Calculated properties

A neutral gallium monovacancy (V(Ga)) (next to 2 N) in Ga4Al4N5As3 in No. 8 (pure-element reservoirs, 32-atom supercell) was studied in vdW-DF-cx (remark: doubtful: it includes the strain energy of another functional's geometry), where its E_f equals 0.18 eV.